Calculated properties

crystal, symmetry, method, result
LiAsTeS, P21/m, r²SCAN+D4, unit cell volume 194.9 Å³; number of atoms in the cell 8
rhombohedral Sm2Co15Ga2, "R-3m, No. 166", DFT (r2SCAN), unit cell volume (hexagonal axes) 743.9 Å³; number of atoms in the cell 57
MoAl3Cu2, Imm2, PET-OMat-S (machine-learned potential), unit cell volume 169.5 Å³; number of atoms in the cell 12; volume per atom 14.13 Å³
trigonal BaSr2MgSi2O8, "P-3m1, No. 164", DFT (r2SCAN), unit cell volume 183.6 Å³; number of formula units Z 1
BaAcMgFeO5, P4mm, hybrid DFT (HSE06), unit cell volume 127.4 Å³; number of formula units Z 1; volume per atom 14.15 Å³
monoclinic Sn4S6TeSe, "Pm, No. 6", SCAN+rVV10, unit cell volume 299.4 Å³; number of formula units Z 1
rhombohedral Al3GaSb3As, "R3m, No. 160", DFT-PBEsol, unit cell volume (hexagonal axes) 659.8 Å³; number of formula units Z 3; volume per atom 27.49 Å³
orthorhombic NbNiSi, "Pnma, No. 62", DFT-PBEsol, unit cell volume (Z = 4) 158.7 Å³; volume per atom 13.22 Å³